Calculated properties

r2SCAN+rVV10 gives Al2Ca3Li2Mg2N6 in P2_1/c a theoretical band-gap energy of 3.1 eV.